Computed values

C14H10CuN4O6S2 (P-1, triclinic) was studied in r2SCAN+rVV10, where its ΔEf equals -0.28 eV per atom. Ca4Sn2TeSe5 (C2/m, monoclinic) was studied in DFT (r2SCAN), where its ΔEf equals -1.58 eV per atom. Within DFT (r2SCAN), Ti4PdZn5 (P4/mmm, tetragonal) is found to have a ΔEf of -0.29 eV per atom. KMnP3O9 (P-6c2) was studied in r2SCAN+U, where its ΔEf equals -2.48 eV per atom. Within optB88-vdW, Sn7S2Se2Te3 (C2/m, monoclinic) (remark: doubtful: it includes the strain energy of another functional's geometry) is found to have a ΔEf of -0.42 eV per atom. CsPI3 (P21/c) was studied in r2SCAN+rVV10, where its ΔEf equals -0.71 eV per atom. Tl4PbTe3 (I4/mcm, tetragonal) was studied in r2SCANh, where its ΔEf equals -0.43 eV per atom. Within r2SCAN+rVV10, NaB3H8 (Pmn21, orthorhombic) is found to have a ΔEf of -0.21 eV per atom. HfCoBN (P4/nmm, tetragonal) was studied in DFT (r2SCAN), where its ΔEf equals -1.03 eV per atom. Within SCAN, TaNiGa (P-62m) (remark: doubtful: it includes the strain energy of another functional's geometry) is found to have a ΔEf of -0.39 eV per atom. Experiment gives Ca2MgSi2O7 (P-421m) a formation enthalpy of -3876.9 kJ/mol (298 K). Ca2MgSi2O7 (P-421m) was studied in DFT (r2SCAN), where its ΔEf equals -3.22 eV per atom. Within DFT (r2SCAN), HfCoPt2 (P4/mmm, tetragonal) is found to have a ΔEf of -0.86 eV per atom. Within DFT (r2SCAN), TlTaF8 (Amm2, orthorhombic) is found to have a ΔEf of -2.82 eV per atom. Within r2SCAN+rVV10, Li2GaAlTe4 (I-4, tetragonal) is found to have a ΔEf of -0.77 eV per atom. Within DFT (r2SCAN), MnFeB2 (P21/m, monoclinic) is found to have a ΔEf of -0.36 eV per atom. Ca3Ni4Ga4 (I-43m) was studied in DFT (r2SCAN), where its ΔEf equals -0.51 eV per atom. In the lab, KAs (P212121) shows a formation enthalpy of -102.9 kJ/mol (298 K). Within r2SCAN+rVV10, KAs (P212121, orthorhombic) is found to have a ΔEf of -0.59 eV per atom. In8GaBi2 (Immm, orthorhombic) was studied in DFT (r2SCAN), where its ΔEf equals 0.03 eV per atom. Ti2SiS5 (P1, triclinic) was studied in r2SCAN+rVV10, where its ΔEf equals -1.29 eV per atom. Within r2SCAN+U, CoB2O4 (P1, triclinic) is found to have a ΔEf of -2.27 eV per atom. Within OFR2, CuAl2Ru2 (P2/c) (2 + 2 superlattice) (remark: doubtful: it includes the strain energy of another functional's geometry) is found to have a ΔEf of -0.22 eV per atom. Within r2SCAN+rVV10, Cs3PtO2 (Pnnm, orthorhombic) is found to have a ΔEf of -1.10 eV per atom. Within r2SCAN+rVV10, CdIn31P31Te (R3m, rhombohedral) is found to have a ΔEf of -0.34 eV per atom. Within DFT (r2SCAN), Ba4Nb2WO12 (R3m) is found to have a ΔEf of -3.10 eV per atom. AgCuSi (P-6m2, hexagonal) was studied in r2SCAN+D3(BJ), where its ΔEf equals 0.23 eV per atom. Pd8InSi2 (C2/m, monoclinic) was studied in DFT (r2SCAN), where its ΔEf equals -0.56 eV per atom. TiV5Al2C4 (P3m1, trigonal) was studied in hybrid DFT (HSE06) (remark: doubtful: it includes the strain energy of another functional's geometry), where its ΔEf equals -0.71 eV per atom. LaBi2O4I (P4/mmm, tetragonal) was studied in r2SCAN+rVV10, where its ΔEf equals -2.11 eV per atom. Tb2Fe3Al (R-3m, rhombohedral) was studied in DFT (r2SCAN), where its ΔEf equals -0.13 eV per atom. Within MS2, Ir2Si (P-62m, hexagonal) (remark: doubtful: it includes the strain energy of another functional's geometry) is found to have a ΔEf of -0.21 eV per atom. Within DFT (r2SCAN), Hf2Mo3B4 (Pnma, orthorhombic) is found to have a ΔEf of -0.72 eV per atom. Hf6N (R-3, rhombohedral) was studied in DFT (r2SCAN), where its ΔEf equals -0.61 eV per atom.